Cmcm CaTi2O4(001) on P-6m2 LiPd(10-10); r2SCAN+rVV10; minimum distance across the interface d_min: 1.88 Å; contact potential difference: -1.70 eV